crystal, space group, theory, remark, result
LaBiO2Se, "I4mm, no. 107", r2SCAN+D4, -, cell volume 193.2 Å³; number of atoms in the cell 10
Dy5S7, "C2/m, no. 12", r2SCAN+rVV10, -, unit cell volume 538.3 Å³; number of formula units Z 2
Pb5S3Se2, "R-3m, no. 166", GGA-PBEsol, -, "cell volume (hexagonal axes, 30 atoms) 800.2 Å³; volume per atom 26.67 Å³"
Cd3Mg3S4Se2, "P3m1, no. 156", PET-OMAD-S (machine-learned potential), -, unit cell volume 297.2 Å³; number of atoms in the cell 12
WMoN2, P63/mmc, PET-OMAD-S (machine-learned potential), -, conventional cell volume 79.33 Å³; number of atoms in the cell 8; volume per atom 9.916 Å³
Sc2Se3, "C2/m, no. 12", r2SCAN+rVV10, -, unit cell volume (20 atoms) 475.6 Å³; volume per atom 23.78 Å³
Sb3AlNAs3, "Cm, no. 8", r²SCAN, doubtful: it relaxed to a cell whose proportions differ from the given one's by over 8%, unit cell volume 416.3 Å³; number of formula units Z 2; volume per atom 26.02 Å³
La5Pt4AuAl15, "I4mm, no. 107", r²SCAN, -, cell volume V 1025 Å³; number of formula units Z 2
Al, -, r²SCAN, -, unit-cell volume (4 atoms) 63.47 Å³
Cd3F4, "Cmmm, no. 65", r²SCAN, -, unit-cell volume 220.2 Å³; number of formula units Z 2; volume per atom 15.73 Å³
BiGaO3, R-3, rVV10, doubtful: it relaxed to a cell whose proportions differ from the given one's by over 8%, unit cell volume (hexagonal axes) 437.2 Å³; number of atoms in the cell 30; volume per atom 14.57 Å³
WVS3Te, "P3m1, no. 156", HSE06+D3(BJ), -, cell volume V 108.3 Å³; number of atoms in the cell 6